First-principles data

CaC2O2N2 (R3c), holes by HSE06+SOC => Seebeck coefficient at 900 K and a carrier concentration of 1e+18 cm⁻³ 806 uV/K, Seebeck coefficient at 900 K and a carrier concentration of 1e+19 cm⁻³ 607 uV/K, Seebeck coefficient at 900 K and a carrier concentration of 1e+20 cm⁻³ 408 uV/K, Seebeck coefficient at 900 K and a carrier concentration of 1e+21 cm⁻³ 205 uV/K
LaCuMgSe3 (P21/m), holes by HSE06+SOC => Seebeck coefficient at 900 K and a carrier concentration of 1e+18 cm⁻³ 675 uV/K, Seebeck coefficient at 900 K and a carrier concentration of 1e+19 cm⁻³ 477 uV/K, Seebeck coefficient at 900 K and a carrier concentration of 1e+20 cm⁻³ 281 uV/K, Seebeck coefficient at 900 K and a carrier concentration of 1e+21 cm⁻³ 104 uV/K
In2MgSe2S2 (R-3m, no. 166), conduction-band electrons by HSE06+SOC => Seebeck coefficient at 900 K and a carrier concentration of 1e+18 cm⁻³ -416 uV/K, Seebeck coefficient at 900 K and a carrier concentration of 1e+19 cm⁻³ -226 uV/K, Seebeck coefficient at 900 K and a carrier concentration of 1e+20 cm⁻³ -81 uV/K
yttrium dititanate (Y2Ti2O7) (C2/m, no. 12), conduction-band electrons by HSE06+SOC (remark: The electrons are so heavy that they may hop rather than move in bands, which the calculation assumes) => Seebeck coefficient at 900 K and a carrier concentration of 1e+18 cm⁻³ -881 uV/K, Seebeck coefficient at 900 K and a carrier concentration of 1e+19 cm⁻³ -683 uV/K, Seebeck coefficient at 900 K and a carrier concentration of 1e+20 cm⁻³ -484 uV/K, Seebeck coefficient at 900 K and a carrier concentration of 1e+21 cm⁻³ -284 uV/K